Computed values

ordered MgS0.2Te0.8 [R3m, rhombohedral] | PET-MAD-S 1.6 (machine-learned potential) | VRH shear modulus G 13.66 GPa | VRH Young's modulus 36.56 GPa | elastic tensor component C11 59.60 GPa | elastic tensor component C12 26.99 GPa | elastic tensor component C13 24.65 GPa | elastic tensor component C33 68.00 GPa
ZnCoPd6 [P-3m1, trigonal], 2 + 2 superlattice | SevenNet-l3i5 (machine-learned potential) | VRH shear modulus G 38.00 GPa | VRH Young's modulus 106.2 GPa | Voigt-Reuss-Hill Poisson ratio ν_VRH 0.398 | speed of sound (longitudinal, polycrystalline) 4.571 km s⁻¹ | transverse sound velocity v_t of the polycrystalline aggregate 1.883 km s⁻¹ | θ_D^el 258.5 K
Pd3Al [P4/mbm, tetragonal] | EAM (force field) (remark: doubtful) | VRH shear modulus G 43.23 GPa | VRH Young's modulus 118.5 GPa | elastic tensor component C11 188.5 GPa | elastic tensor component C12 134.9 GPa | elastic tensor component C44 59.62 GPa | Voigt-Reuss-Hill Poisson ratio ν_VRH 0.371
ScYN2 [Pmm2, orthorhombic] | DFT (PBEsol) | VRH shear modulus G 138.5 GPa | VRH Young's modulus 333.2 GPa | Voigt-Reuss-Hill Poisson ratio ν_VRH 0.203 | speed of sound (longitudinal, polycrystalline) 8.403 km s⁻¹ | transverse sound velocity v_t of the polycrystalline aggregate 5.129 km s⁻¹ | θ_D^el 721.5 K
ordered Mg2Si0.75Ge0.25 [Pm-3m, cubic] | DFT (PBEsol) | VRH shear modulus G 43.99 GPa | VRH Young's modulus 104.5 GPa | highest zone-center phonon frequency of the computed cell 328.0 cm⁻¹ | mixing energy relative to Mg2Ge and Mg2Si in the Fm-3m structure -0.052 meV per atom | Voigt-Reuss-Hill Poisson ratio ν_VRH 0.188 | speed of sound (longitudinal, polycrystalline) 7.055 km s⁻¹
BaNiBi2 [Cmcm] | PET-OMat-S (machine-learned potential) | VRH shear modulus G 14.78 GPa | VRH Young's modulus 39.94 GPa | Voigt-Reuss-Hill Poisson ratio ν_VRH 0.352 | speed of sound (longitudinal, polycrystalline) 2.737 km s⁻¹ | transverse sound velocity v_t of the polycrystalline aggregate 1.309 km s⁻¹ | θ_D^el 141.7 K
rubidium aluminate (RbAlO2) [I-42d, tetragonal] | SevenNet-l3i5 (machine-learned potential) | VRH shear modulus G 28.25 GPa | VRH Young's modulus 74.75 GPa | elastic tensor component C11 146.8 GPa | elastic tensor component C12 17.84 GPa | elastic tensor component C13 54.89 GPa | elastic tensor component C33 88.38 GPa
Cd7HgS7Se [R3m] | SevenNet-l3i5 (machine-learned potential) | VRH shear modulus G 15.33 GPa | VRH Young's modulus 41.88 GPa | elastic tensor component C11 77.01 GPa | elastic tensor component C12 42.00 GPa | elastic tensor component C13 37.47 GPa | elastic tensor component C33 80.46 GPa
Fe6Ni8AlGa [Cmmm, orthorhombic] | MACE-MPA-0 (machine-learned potential) | VRH shear modulus G 80.64 GPa | VRH Young's modulus 209.5 GPa | highest zone-center phonon frequency of the computed cell 337.2 cm⁻¹ | mixing energy relative to Fe3Ni4Ga and Fe3Ni4Al in the I4/mmm structure 0.988 meV per atom | Voigt-Reuss-Hill Poisson ratio ν_VRH 0.299 | speed of sound (longitudinal, polycrystalline) 5.927 km s⁻¹
Co3NiCu3 [I4mm, tetragonal] | PET-OMat-S (machine-learned potential) | VRH shear modulus G 71.30 GPa | VRH Young's modulus 187.3 GPa | elastic tensor component C11 288.2 GPa | elastic tensor component C12 76.01 GPa | elastic tensor component C13 141.7 GPa | elastic tensor component C33 213.1 GPa
Sc4Co2Sn5 [C2/m, monoclinic] | MACE-MPA-0 (machine-learned potential) | VRH shear modulus G 34.27 GPa | VRH Young's modulus 88.61 GPa | Voigt-Reuss-Hill Poisson ratio ν_VRH 0.293 | speed of sound (longitudinal, polycrystalline) 4.287 km s⁻¹ | transverse sound velocity v_t of the polycrystalline aggregate 2.321 km s⁻¹ | θ_D^el 278.9 K
Sc4BP2 [I4/mmm] | PET-OMAD-S (machine-learned potential) | VRH shear modulus G 53.51 GPa | VRH Young's modulus 133.6 GPa | elastic tensor component C11 192.8 GPa | elastic tensor component C12 11.61 GPa | elastic tensor component C13 40.64 GPa | elastic tensor component C33 234.5 GPa
HfTiNi2Si2 [R3m, rhombohedral] | MACE-MPA-0+D3(BJ) (machine-learned potential) | VRH shear modulus G 78.53 GPa | VRH Young's modulus 204.0 GPa | elastic tensor component C11 278.1 GPa | elastic tensor component C12 116.5 GPa | elastic tensor component C13 112.5 GPa | elastic tensor component C33 279.4 GPa
Zr5WZn2 [I4/mmm, tetragonal], on the lattice of Ti5WZn2 | PET-OMAD-S (machine-learned potential) | VRH shear modulus G 39.04 GPa | VRH Young's modulus 110.8 GPa | elastic tensor component C11 353.3 GPa | elastic tensor component C12 172.4 GPa | elastic tensor component C13 210.3 GPa | elastic tensor component C33 226.7 GPa
YSbO4 [I41/amd, tetragonal] | MACE-MPA-0 (machine-learned potential) | VRH shear modulus G 46.64 GPa | VRH Young's modulus 123.5 GPa | elastic tensor component C11 189.7 GPa | elastic tensor component C12 55.31 GPa | elastic tensor component C13 82.25 GPa | elastic tensor component C33 253.0 GPa
ZrMo7 [P4/mmm] | PET-MAD-S 1.6 (machine-learned potential) | VRH shear modulus G 84.39 GPa | VRH Young's modulus 217.7 GPa | elastic tensor component C11 284.9 GPa | elastic tensor component C12 142.3 GPa | elastic tensor component C13 96.97 GPa | elastic tensor component C33 310.6 GPa
CsRb2YI6 [R3, rhombohedral] | DFT (PBEsol) | VRH shear modulus G 2.66 GPa | VRH Young's modulus 7.28 GPa | elastic tensor component C11 15.31 GPa | elastic tensor component C12 10.59 GPa | elastic tensor component C13 7.52 GPa
ordered InP0.4As0.6 [Cm, monoclinic] | GFN1-xTB (tight binding) | VRH shear modulus G 17.84 GPa | VRH Young's modulus 48.57 GPa | Voigt-Reuss-Hill Poisson ratio ν_VRH 0.361 | empirically predicted hardness H_V 2.694 GPa | speed of sound (longitudinal, polycrystalline) 3.970 km s⁻¹ | transverse sound velocity v_t of the polycrystalline aggregate 1.849 km s⁻¹
CuIn3Sb2S2 [P-4m2] | PET-OMAD-S (machine-learned potential) | VRH shear modulus G 19.39 GPa | VRH Young's modulus 51.82 GPa | elastic tensor component C11 91.08 GPa | elastic tensor component C12 32.93 GPa | elastic tensor component C13 43.43 GPa | elastic tensor component C33 59.53 GPa
CdHgBe2Te4 [P3m1, trigonal] | PET-OMat-S (machine-learned potential) | VRH shear modulus G 18.35 GPa | VRH Young's modulus 47.98 GPa | elastic tensor component C11 60.60 GPa | elastic tensor component C12 27.59 GPa | elastic tensor component C13 26.27 GPa | elastic tensor component C33 99.78 GPa
Ba2ZnSeO6 [Fm-3m] | DFT (PBEsol) | VRH shear modulus G 60.26 GPa | VRH Young's modulus 157.2 GPa | elastic tensor component C11 174.4 GPa | elastic tensor component C12 113.7 GPa | elastic tensor component C44 95.05 GPa | Voigt-Reuss-Hill Poisson ratio ν_VRH 0.304
Ni2FeGaN [P4/mmm] | PET-OMat-S (machine-learned potential) | VRH shear modulus G 71.86 GPa | VRH Young's modulus 192.5 GPa | elastic tensor component C11 351.7 GPa | elastic tensor component C12 136.7 GPa | elastic tensor component C13 121.7 GPa | elastic tensor component C33 338.2 GPa
TaRh3B [Pm-3m] | PET-MAD-S 1.6 (machine-learned potential) | VRH shear modulus G 89.33 GPa | VRH Young's modulus 235.5 GPa | elastic tensor component C11 432.8 GPa | elastic tensor component C12 107.5 GPa | elastic tensor component C44 58.41 GPa | Voigt-Reuss-Hill Poisson ratio ν_VRH 0.318
SnPbAuCl7 [P1] | DFT (PBEsol) | VRH shear modulus G 7.73 GPa | VRH Young's modulus 19.49 GPa | Voigt-Reuss-Hill Poisson ratio ν_VRH 0.261 | speed of sound (longitudinal, polycrystalline) 2.255 km s⁻¹ | transverse sound velocity v_t of the polycrystalline aggregate 1.283 km s⁻¹